Br8 Li1 Na1 Pu2 [P2/m] / r²SCAN+rVV10 / energy above hull: 51 meV/atom / cohesive energy: 3.66 eV/atom / density: 5.06 g/cm³ / formation energy with spin-orbit coupling: -1.808 eV/atom
C<sub>8</sub>H<sub>24</sub>AuIP<sub>2</sub> [Cmcm] / r²SCAN+rVV10 / energy above hull: 55 meV/atom / cohesive energy: 3.80 eV/atom / density: 2.04 g/cm³ / formation energy with spin-orbit coupling: -0.190 eV/atom
Br1 Cs1 Cu1 F2 [Cmcm] / r²SCAN+U / energy above hull: 58 meV/atom / density: 4.79 g/cm³
Ag1 F8 Li2 Tc1 [Cmmm] / r²SCAN / energy above hull: 36 meV/atom / cohesive energy: 4.04 eV/atom / density: 4.25 g/cm³
Cd1 Na2 O4 Sn1 [P2/m] / r²SCAN / energy above hull: 28 meV/atom / cohesive energy: 3.96 eV/atom / density: 5.67 g/cm³ / formation energy with spin-orbit coupling: -1.726 eV/atom
Ba3Sc2Sb4 [C2/m] / r²SCAN+rVV10 / energy above hull: 74 meV/atom / cohesive energy: 4.08 eV/atom / density: 4.90 g/cm³ / formation energy with spin-orbit coupling: -1.164 eV/atom
C1 La2 N2 O2 [P-3m1] / r²SCAN / energy above hull: 0.0 meV/atom / cohesive energy: 6.72 eV/atom / density: 4.99 g/cm³
Am1 Ra2 S6 [P4<sub>2</sub>/nmc] / r²SCAN+rVV10 / energy above hull: 17 meV/atom / cohesive energy: 4.35 eV/atom / density: 6.04 g/cm³ / formation energy with spin-orbit coupling: -1.659 eV/atom
Cd1 Cl8 In6 [R-3] / r²SCAN+rVV10 / energy above hull: 32 meV/atom / cohesive energy: 2.91 eV/atom / density: 4.06 g/cm³
Cd1 K1 Se3 Y1 [Cmcm] / r²SCAN+rVV10 / energy above hull: 51 meV/atom / cohesive energy: 4.01 eV/atom / density: 4.68 g/cm³
La1 N2 O1 Ta1 [P2<sub>1</sub>/c] / r²SCAN / energy above hull: 0.0 meV/atom / cohesive energy: 7.11 eV/atom / density: 9.16 g/cm³ / formation energy with spin-orbit coupling: -2.246 eV/atom
Fe1 Pu1 Rb1 Se3 [P2<sub>1</sub>/m] / r²SCAN+rVV10 / energy above hull: 41 meV/atom / cohesive energy: 4.25 eV/atom / density: 5.75 g/cm³ / formation energy with spin-orbit coupling: -1.313 eV/atom
Cu2 Ge1 S2 Se2 Zn1 [Pmn2<sub>1</sub>] / r²SCAN / energy above hull: 7 meV/atom / cohesive energy: 3.51 eV/atom / density: 5.03 g/cm³
Fe4 Li21 O16 [C2] / r²SCAN+U / energy above hull: 30 meV/atom / density: 2.68 g/cm³
Br5 In1 Li4 [P3m1] / r²SCAN+rVV10 / energy above hull: 57 meV/atom / cohesive energy: 3.13 eV/atom / density: 3.29 g/cm³
F6 Fr2 Pa1 [P-3m1] / r²SCAN / energy above hull: 0.0 meV/atom / density: 6.56 g/cm³ / formation energy with spin-orbit coupling: -3.653 eV/atom
Al1 Au1 Te2 [P4<sub>2</sub>/m] / r²SCAN+rVV10 / energy above hull: 64 meV/atom / cohesive energy: 3.43 eV/atom / density: 5.99 g/cm³ / formation energy with spin-orbit coupling: -0.261 eV/atom
Br1 H1 O1 Sr1 [C2/m] / r²SCAN / energy above hull: 0.0 meV/atom / cohesive energy: 4.28 eV/atom / density: 3.69 g/cm³
F1 H5 Sr3 [Cmcm] / r²SCAN / energy above hull: 83 meV/atom / cohesive energy: 3.17 eV/atom / density: 3.37 g/cm³
Cl6 Hf1 Hg1 Tl2 [R3] / r²SCAN+rVV10 / energy above hull: 104 meV/atom / cohesive energy: 3.55 eV/atom / density: 5.06 g/cm³ / formation energy with spin-orbit coupling: -1.501 eV/atom
BaLaBr5 [C2/c] / r²SCAN+rVV10 / energy above hull: 13 meV/atom / cohesive energy: 4.38 eV/atom / density: 5.06 g/cm³
Ag3Bi7S12 [C2/m] / r²SCAN / energy above hull: 4 meV/atom / cohesive energy: 3.10 eV/atom / density: 6.67 g/cm³ / formation energy with spin-orbit coupling: -0.266 eV/atom
Rb2SiH4 [P21/m] / r²SCAN / energy above hull: 58 meV/atom / cohesive energy: 2.40 eV/atom / density: 2.19 g/cm³
K1 S4 Si1 Yb1 [P2<sub>1</sub>] / r²SCAN / energy above hull: 0.0 meV/atom / cohesive energy: 4.27 eV/atom / density: 3.54 g/cm³ / formation energy with spin-orbit coupling: -1.514 eV/atom; vs experimental value: K1 S4 Si1 Yb1 (monoclinic): density 3.621 g/cm³ (single crystal, calculated from X-ray cell, X-ray diffraction)